compound; symmetry; method; result
intermetallic MoAl2; Pmmn, No. 59; MACE-MPA-0 (machine-learned potential); "unit-cell volume 91.33 Å³; number of atoms in the cell 6"
Al4PAs2Sb; R3m, No. 160; LDA; "unit-cell volume (hexagonal axes) 560.8 Å³; number of atoms in the cell 24"
Rb5Zr2F13 (rubidium zirconium fluoride); C2/m, No. 12; r2SCAN; "unit-cell volume 758.4 Å³; number of atoms in the cell 40"
LuNi4B; P6/mmm; PBE; unit-cell volume (12 atoms) 146.4 Å³
intermetallic ScRh3; P63/mmc, No. 194; r2SCAN; "unit-cell volume (Z = 2) 118.9 Å³; volume per atom 14.87 Å³"
Hf3TiRh4Si4 (hafnium titanium rhodium silicide); Pm, No. 6; PET-OMAD-S (machine-learned potential); unit-cell volume (12 atoms) 181.0 Å³
intermetallic CaCu2Al3; P6/mmm, No. 191; r2SCAN; unit-cell volume (Z = 1) 101.5 Å³
PbZr5Te3Se; P3m1; r2SCAN; unit-cell volume (10 atoms) 235.0 Å³